Calculations on La2OSeF2 (R-3m) with r2SCAN meta-GGA yield a Δa/a0 in percent at a ΔV/V0 of 1% of 0.31 and a Δc/c (%) per 1% ΔV/V of 0.39.
Calculations on orthorhombic molybdenum hemicarbide with r2SCAN meta-GGA yield a Δa/a0 in percent at a ΔV/V0 of 1% of 0.32, a relative change in lattice constant b (%) for a volume expansion of 1% of 0.35 and a Δc/c (%) per 1% ΔV/V of 0.33.
Calculations on Ca11Si4O18S (#139) with r2SCAN meta-GGA yield a Δa/a0 in percent at a ΔV/V0 of 1% of 0.35 and a Δc/c (%) per 1% ΔV/V of 0.30.
With r2SCAN meta-GGA, we obtain for YPt2B2C (yttrium platinum borocarbide) (#139) a Δa/a0 in percent at a ΔV/V0 of 1% of 0.34 and a Δc/c (%) per 1% ΔV/V of 0.32.
Calculations on SrFe2OS2 (#59) with r2SCAN meta-GGA yield a Δa/a0 in percent at a ΔV/V0 of 1% of 0.28, a relative change in lattice constant b (%) for a volume expansion of 1% of 0.34 and a Δc/c (%) per 1% ΔV/V of 0.38.
With r2SCAN meta-GGA, we obtain for D022 TaPd3 (I4/mmm) a Δa/a0 in percent at a ΔV/V0 of 1% of 0.34 and a Δc/c (%) per 1% ΔV/V of 0.33.
With r2SCAN+U, we obtain for Sr6Ni5O15 (#155) a Δa/a0 in percent at a ΔV/V0 of 1% of 0.39 and a Δc/c (%) per 1% ΔV/V of 0.22.
Calculations on HfSe3 (hafnium triselenide) (#11) with r2SCAN+rVV10 yield a Δa/a0 in percent at a ΔV/V0 of 1% of 0.26, a relative change in lattice constant b (%) for a volume expansion of 1% of 0.15 and a Δc/c (%) per 1% ΔV/V of 0.60.